Computed values

formula & space group & case & method & remark & result \\
\hline
CaRu2GaP & I4mm & - & r2SCAN & - & principal component of the electric field gradient at the calcium site -3.55 ×10²¹ V/m²; electric field gradient asymmetry η at the calcium nucleus 0.00; Ca quadrupolar coupling constant C$_Q$ (absolute value) 3.50 MHz; highest Ca NQR frequency 0.749 MHz; principal component of the electric field gradient at the ruthenium site 8.88 ×10²¹ V/m²; electric field gradient asymmetry η at the ruthenium nucleus 0.22 \\
C$_{12}$H$_{26}$Br$_2$CaN$_6$O$_8$ & No. 2 & - & r2SCAN+rVV10 & - & n-type DOS effective mass 3.1 m₀; CB effective density of states at 300 K 1.4e+20 per cm³; energy of the next conduction band above the lowest one 0.09 eV; hole effective mass m$_h$* 7.2 m₀; m*$_{DOS}$,h 7.2 m₀; effective valence band density of states (300 K) 4.9e+20 per cm³ \\
double perovskite Ba$_2$InTaO$_6$ & - & - & r2SCAN & - & ΔE$_f$ -2.98 eV atom⁻¹ \\
MgHgZn$_2$S$_4$ & No. 121 & interstitial hydrogen (H$_{\mathrm{i}}$), under the most favorable growth conditions for the defect & r2SCAN with HSE06 band edges & further charges may be stable & formation energy with the Fermi level at midgap 1.27 eV \\
ZrSiSe & P4/nmm & - & r2SCAN & - & phonon energy at 50% accumulation of the 77 K electrical resistivity 18 meV \\
RbKAuP & P21/m & - & PBEsol+U & - & calculated minimum direct band gap 0.830 eV \\
SnSb4Te7 & P-3m1 & at 300 K & r2SCAN+rVV10 & - & cutoff frequency for 50% of the phonon heat transport 35 cm⁻¹; cutoff frequency for 90% of the phonon heat transport 109 cm⁻¹ \\
YLuO$_3$ & No. 167 & - & SevenNet-l3i5+D3(BJ) (machine-learned potential) & - & ΔE$_f$ -3.55 eV atom⁻¹ \\
MgAl$_2$SiO$_6$ & No. 146 & - & HSE06 & - & calculated band gap E$_g$ 7.75 eV \\
CaPr$_5$C$_2$Br$_9$ & No. 8 & - & r2SCAN & 4f levels left out & calculated E$_g$^dir 2.13 eV; calculated SOC-corrected band gap 2.12 eV \\
TiAgIn & No. 216 & - & PBEsol & doubtful: the gap is so narrow that the bands may be crossed or inverted & calculated band gap E$_g$ 0.07 eV \\
LiSrSb & No. 62 & - & r2SCAN+rVV10 & - & ΔE$_f$ -1.14 eV atom⁻¹ \\
RbCuHfS3 & Cmcm & (010) surface & r2SCAN & - & surface ionization energy 1.66 eV \\
PdInSn & No. 65 & - & PBEsol & - & bulk resistivity at room temperature 19.2 μΩ cm \\
La$_2$CuZn$_4$Si$_3$ & No. 115 & - & r2SCAN & - & worst-axis resistivity scaling figure of merit ρ$_0$ × λ 103 ×10⁻¹⁶ Ω m² \\
LiTa$_2$N$_3$ & No. 193 & - & r2SCAN & - & B$_0$ 258 GPa \\
HfSiO4 & I41/amd & O vacancy & PBE0 & - & metastable transition level ε(2+/1+) measured from the VBM 4.02 eV; metastable transition level ε(1+/0) measured from the VBM 3.43 eV; metastable transition level ε(0/1-) measured from the VBM 6.80 eV; metastable transition level ε(1-/2-) measured from the VBM 6.69 eV \\
Sc2HfInC & P4/mmm & +1.5% uniaxial strain along [110] & PBEsol & - & average volume per atom 18.2 Å3/atom \\
Sc$_6$GeTe$_3$Se$_2$ & No. 12 & (0 1 0) surface, outermost layer Sc$_2$TeSe, subsurface Sc$_2$GeTe & r2SCAN & - & workfunction 3.12 eV \\
BaYAgTe$_2$Se & No. 63 & - & r2SCAN+rVV10 & - & B/G 1.71; v$_l$ 3.62 km s⁻¹; shear wave velocity 2.08 km s⁻¹; Debye-averaged speed of sound 2.31 km s⁻¹; T$_D$ 221 K; minimal lattice thermal conductivity (k$_{min}$) 0.45 W/(m K) \\
Au$_3$(AsF$_6$)$_2$F$_6$ & No. 14 & - & r2SCAN+rVV10 & - & principal component of the electric field gradient at the arsenic site 9.00 ×10²¹ V/m²; electric field gradient asymmetry η at the arsenic nucleus 0.21; As quadrupolar coupling constant C$_Q$ (absolute value) 67.7 MHz; highest As NQR frequency 34.1 MHz \\
C$_{14}$H$_{18}$O$_3$ & No. 4 & - & r2SCAN+rVV10 & - & number of electrons in occupied 2p states per C atom 2.8; barycentre of the filled part of the C 2p band referenced to the valence band edge E$_v$ -5.27 eV; number of electrons in occupied 1s states per H atom 0.7; barycentre of the filled part of the H 1s band referenced to the valence band edge E$_v$ -5.49 eV; number of electrons in occupied 2p states per O atom 4.3; barycentre of the filled part of the O 2p band referenced to the valence band edge E$_v$ -4.49 eV \\
Tl3BS3 & P21/m & S on B's site & HSE06 & - & transition level ε(1+/1-) measured from the VBM 1.01 eV; transition level ε(1+/1-) measured down from the CBM 0.75 eV \\
Rb$_2$TlTaSe$_4$ & No. 121 & - & r2SCAN+rVV10 shifted to the HSE06 gap & - & static index of refraction (electronic only) 2.29; optical permittivity ε$_{opt}$ 5.27; 589 nm refractive index 2.47; optical anisotropy Δn in the long-wavelength limit 0.249; optical anisotropy Δn (589 nm) 0.326; V$_d$ 9.1 \\
Ti4CoPd3 & P4/mmm & - & r2SCAN + SOC & - & magnetocrystalline anisotropy K 0.069 MJ/m³; magnetocrystalline anisotropy (MCA) 0.017 meV per magnetic atom; total spin magnetisation (μ₀M_spin) 0.09 T \\
Na$_2$MoBr$_6$ & No. 148 & ε_[11$\bar{2}$0] = -4.5%, uniaxial & HISS & - & largest single-site spin moment (m$_{max}$) 1.690 Bohr magnetons \\
Zr$_4$CuP & No. 124 & - & PBEsol & - & D$_{calc}$ 6.97 g/cm3; formation energy ΔE$_{cp}$ relative to the most competing phases 61 meV per atom; N(E$_F$) 0.94 per eV per atom \\
YSc2AlN & P4/mmm & - & r2SCAN & - & number of electrons in occupied 4d states per Y atom 2.1; Y 4d-band center vs. E$_F$ (occupied states) -2.49 eV; number of electrons in occupied 3d states per Sc atom 1.7; Sc 3d-band center vs. E$_F$ (occupied states) -2.19 eV; number of electrons in occupied 3p states per Al atom 2.7; Al 3p-band center vs. E$_F$ (occupied states) -1.86 eV \\
Na$_3$Pm$_2$HoSe$_6$ & No. 12 & - & r2SCAN+rVV10 & 4f levels left out & energy above the convex hull 3 meV per atom; D$_{calc}$ 5.33 g/cm3 \\
GaSn$_2$Bi & No. 160 & - & r2SCAN+rVV10 & - & shear modulus G 16.0 GPa; elastic modulus (E) 43.6 GPa; Poisson's ratio 0.36; D$_{calc}$ 7.81 g/cm3; incompressibility K 51.3 GPa; universal anisotropic index 1.2 \\
La3ZnAlS7 & P63 & - & r2SCAN & - & shear modulus G 29.0 GPa; elastic modulus (E) 74.9 GPa; Poisson's ratio 0.29; D$_{calc}$ 4.35 g/cm3; incompressibility K 57.8 GPa; universal anisotropic index 0.90 \\
Ga3BN4 & Cm & - & r2SCAN & - & ΔE$_f$ -0.56 eV atom⁻¹ \\